Calculated properties

Crystal  Symmetry  Theory  Calculated absolute deviation of the optical gap from 2.1 eV [eV]
LuGaN$_{2}$  No. 156  derived from G0W0 with the Wannier-Mott model (from r²SCAN)  0.80